First-principles data

Q: What does r2SCAN give for tetragonal Ca2PtCu3Ge4 (P-4m2)?
A: The 400–700 nm absorption cross section per volume of a sphere in water in the small-particle limit is 28 μm²/μm³ and the 700–1350 nm absorption cross section per volume of a sphere in water in the small-particle limit is 4.2 μm²/μm³.